Simulation summary

We ran PET-OMAD-S (machine-learned potential) on ordered Cd0.75Mg0.25S0.375Se0.625 (R3m, no. 160) and found that its volume of the conventional unit cell (hexagonal axes, 48 atoms) is 999.3 Å³. We ran PET-MAD-S 1.6 (machine-learned potential) on Pb2HgSnTe4 (R3m) and found that its volume of the conventional unit cell (hexagonal axes) is 786.8 Å³ and its number of atoms in the cell is 24. When Zr5NbB4C (C2/m) is calculated with HSE03, the volume of the conventional unit cell (Z = 2) is 326.3 Å³. When ScIr2Al (Fm-3m, no. 225) is calculated with MS2, the volume of the conventional unit cell is 237.0 Å³, the number of atoms in the cell is 16 and the volume per atom is 14.81 Å³.